Q: What does LDA+U give for Ru₂Si₂U (I4/mmm, No. 139) (remark: not the ground state)?
A: The magnetic moment is 1.19 μB per formula unit.

Q: What does r²SCAN give for Sc$_3$Co$_7$B$_2$ (No. 194)?
A: The magnetic moment is 0.00 μB per formula unit.

Q: What does TASK give for Ce$_2$O$_2$Te (cerium oxytelluride) (No. 164) (remark: another spin order may be lower)?
A: The magnetic moment is 2.00 μB per formula unit.

Task: estimate the r²SCAN result for hexagonal lanthanum trihydroxide.
Answer: magnetic moment 0.00 μB per formula unit

Task: estimate the optB86b-vdW result for SbI$_3$F$_6$ (No. 5).
Answer: magnetic moment 0.00 μB per formula unit

Task: estimate the r2SCAN+U result for Cs$_2$AcNp$_3$O$_{12}$ (No. 12).
Answer: magnetic moment 0.00 μB per formula unit

Task: estimate the mBEEF result for MnNi$_5$In$_4$ (No. 123) (remark: another spin order may be lower).
Answer: magnetic moment 4.66 μB per formula unit

Task: estimate the r²SCAN result for Hf$_{12}$Sn$_3$IrO$_{32}$ (No. 5) (remark: the magnetic order is undecided).
Answer: magnetic moment 1.00 μB per formula unit

Q: What does r²SCAN give for Co$_6$AgP$_4$ (No. 187)?
A: The magnetic moment is 0.00 μB per formula unit.

Q: What does r²SCAN give for Ag$_6$Cd (No. 148)?
A: The magnetic moment is 0.00 μB per formula unit.

Q: What does r2SCAN+rVV10 give for VZrPt$_2$S$_8$ (No. 156) (remark: another spin order may be lower)?
A: The magnetic moment is 1.05 μB per formula unit.

Q: What does r2SCANh give for Zn$_8$ZrSn$_{15}$O$_{40}$ (No. 8)?
A: The magnetic moment is 0.00 μB per formula unit.